{"formula": "MoRu electrode on a-Al2O3", "xc": "DFT (r2SCAN)", "remark": "a learned potential made the glass; this method failed a lab check: effective work function on HfO₂", "metal gate effective work function [eV]": 4.084}
{"formula": "crystalline NbPt on amorphous Al2O3 with 7 O/nm² between them", "xc": "DFT (r2SCAN)", "remark": "a learned potential made the glass; this method failed its lab check", "metal gate effective work function [eV]": 4.991}
{"formula": "Ba3Cd electrode on a-ZrO2", "xc": "DFT (r2SCAN)", "remark": "a learned potential made the glass; this method failed a lab check: effective work function on HfO₂", "metal gate effective work function [eV]": 3.533}
{"formula": "crystalline Tc3Ta electrode on a-Al2O3, with 7 interfacial O atoms per nm²", "xc": "DFT (r2SCAN)", "remark": "a learned potential made the glass; this method failed its lab check", "metal gate effective work function [eV]": 4.920}
{"formula": "Hf electrode on a-HfSiO4", "xc": "DFT (r2SCAN)", "remark": "a learned potential made the glass; this method failed a lab check: effective work function on HfO₂", "metal gate effective work function [eV]": 3.84}
{"formula": "largely disordered AlPt electrode on a-HfSiO4, with 2 interfacial O atoms per nm²", "xc": "DFT (r2SCAN)", "remark": "a learned potential made the glass; this method failed its lab check", "metal gate effective work function [eV]": 4.710}
{"formula": "Zr3In on amorphous HfO2", "xc": "DFT (r2SCAN)", "remark": "a learned potential made the glass; this method failed a lab check: effective work function on HfO₂", "metal gate effective work function [eV]": 3.489}
{"formula": "crystalline NbTaN2 electrode on a-HfSiO4, with 7 interfacial O atoms per nm²", "xc": "DFT (r2SCAN)", "remark": "a learned potential made the glass; this method failed its lab check", "metal gate effective work function [eV]": 5.718}
{"formula": "Ir electrode on a-HfO2", "xc": "DFT (r2SCAN)", "remark": "a learned potential made the glass; this method failed a lab check: effective work function on HfO₂", "metal gate effective work function [eV]": 4.73}
{"formula": "crystalline NbTi on amorphous HfO2 with 2 O/nm² between them", "xc": "DFT (r2SCAN)", "remark": "a learned potential made the glass; this method failed its lab check", "metal gate effective work function [eV]": 3.636}
{"formula": "TiSi3 on amorphous ZrO2", "xc": "DFT (r2SCAN)", "remark": "a learned potential made the glass; this method failed a lab check: effective work function on HfO₂", "metal gate effective work function [eV]": 4.02}
{"formula": "Cd3Mo on amorphous ZrO2", "xc": "DFT (r2SCAN)", "remark": "a learned potential made the glass; this method failed a lab check: effective work function on HfO₂", "metal gate effective work function [eV]": 3.887}